Calculated properties

MgCoGe2 (Pnma) by r²SCAN → net magnetic moment 0.1 μB per formula unit
KTl2PuF6 (P-1) by r2SCAN+U → net magnetic moment 5.0 μB per formula unit